Calculated properties

compound; space group; method; result
RbGeB3O7; Pna21; DFT-r2SCAN; cell volume V (48 atoms) 621.6 Å³
trifluoromethyl iodide (CIF3); Cmce; HSE06+D3; "cell volume V 840.4 Å³; number of formula units Z 8; volume per atom 21.01 Å³"
Mn4SiO7; P63; PBE+U; "cell volume V 282.7 Å³; number of formula units Z 2"
NaAg(NO3)2; C2/c; DFT-r2SCAN; cell volume V (Z = 4) 507.2 Å³
Pd4Pt2Ge3; Amm2; PET-OMat-S (machine-learned potential); "cell volume V (18 atoms) 282.0 Å³; volume per atom 15.67 Å³"
Ti3InN; Pm-3m; DFT-PBEsol; cell volume V (5 atoms) 71.45 Å³
antifluorite potassium telluride; -; PET-OMat-S (machine-learned potential); "cell volume V 558.5 Å³; number of atoms in the cell 12; volume per atom 46.54 Å³"
Ru2CO; I41/amd; DFT-r2SCAN; "cell volume V (Z = 4) 170.2 Å³; volume per atom 10.64 Å³"
CeIr5; P6/mmm; DFT-r2SCAN; cell volume V (6 atoms) 104.0 Å³
CsBaI3; Cmcm; r2SCAN+rVV10; "cell volume V (Z = 4) 1012 Å³; volume per atom 50.59 Å³"
strontium pyroborate (Sr2B2O5); Immm; DFT-r2SCAN; "cell volume V 283.0 Å³; number of formula units Z 2"
vanadium(III) chloride (VCl3); R-3; PBE+D3(BJ); cell volume V (hexagonal axes, Z = 6) 526.5 Å³
GaHg; P213; DFT-PBE; "cell volume V 186.0 Å³; number of formula units Z 4"
PbGe2S4; Ama2; r2SCAN+rVV10; "cell volume V 673.7 Å³; number of atoms in the cell 28"
Cu2NiCo; P4/mmm; DFT (LDA); "cell volume V 41.98 Å³; number of formula units Z 1; volume per atom 10.50 Å³"
ellisite (Tl3AsS3); R3m; MACE-MPA-0 (machine-learned potential); "cell volume V (hexagonal axes) 603.3 Å³; number of formula units Z 3"
Zn8S5Se2Te; P3m1; Stillinger-Weber (force field); "cell volume V 349.7 Å³; number of atoms in the cell 16"
CdHfF6; Fm-3m; DFT-r2SCAN; "cell volume V (Z = 4) 598.2 Å³; volume per atom 18.69 Å³"
KNaAg2F5; Pmc21; DFT-r2SCAN; "cell volume V 277.4 Å³; number of atoms in the cell 18; volume per atom 15.41 Å³"
LiCaAs; Pnma; DFT-PBE; "cell volume V (12 atoms) 249.0 Å³; volume per atom 20.75 Å³"
LaAgTe2; P3m1; DFT-r2SCAN; "cell volume V 137.7 Å³; number of atoms in the cell 4"
Sn4S7Te; R3m; DFT-PBEsol; "cell volume V (hexagonal axes) 875.6 Å³; number of atoms in the cell 36; volume per atom 24.32 Å³"
Ca4GeTe5; I4/mmm; r2SCAN+rVV10; "cell volume V 618.9 Å³; number of formula units Z 2"
V2Mn2Ga; Pm; DFT-r2SCAN; "cell volume V 135.9 Å³; number of formula units Z 2; volume per atom 13.59 Å³"
SrMgSi; Pnma; DFT-PBEsol; cell volume V (Z = 4) 296.2 Å³
SnF4; I4/mmm; r2SCAN+rVV10; cell volume V (Z = 2) 127.1 Å³
chalcopyrite CdSnAs2; I-42d; OFR2; "cell volume V 445.8 Å³; number of atoms in the cell 16"
CsBaF3; Cmcm; DFT-r2SCAN; "cell volume V 483.6 Å³; number of formula units Z 4"
Tb3CuSnSe7; P63; DFT-r2SCAN; "cell volume V 587.5 Å³; number of atoms in the cell 24"
cadmium telluride (CdTe); P63/mmc; DFT (LDA); cell volume V (Z = 2) 127.6 Å³
Ta2NbMoCo8; P3m1; DFT-PBE; cell volume V (12 atoms) 150.4 Å³
CdZnO2; P3m1; DFT (LDA); cell volume V (4 atoms) 53.73 Å³